NiTaTe [P2₁/m, #11]
functional: PBE
volume of the conventional unit cell: 254.9 Å³
number of formula units Z: 4

Ni₉InSb₂ [P3̄m1, #164]
functional: rVV10
volume of the conventional unit cell: 159.5 Å³
number of atoms in the cell: 12